## ZrBi (Cmcm)
r2SCAN, for the best-conducting or the mean polarisation results
remark: above a zero of ε1 at 0.31 eV that is too damped to count
E_pl of the lowest plasmon mode (best-conducting or average polarization): 16.66 eV

## Ti₅Ru (C2/m)
r2SCAN, for the best-conducting or the mean polarisation results
remark: above a zero of ε1 at 1.20 eV that is too damped to count
E_pl of the lowest plasmon mode (best-conducting or average polarization): 9.48 eV

## SrLa₃Te₄ (Pm3̄m)
r2SCAN, for the best-conducting or the mean polarisation results
remark: above a zero of ε1 at 1.89 eV that is too damped to count
E_pl of the lowest plasmon mode (best-conducting or average polarization): 6.92 eV

## Mo₃O₆F₂ (P2/m), wavelength: 555, thickness: 200
r2SCAN, for the best-conducting or the mean polarisation results
E_pl of the lowest plasmon mode (best-conducting or average polarization): 2.13 eV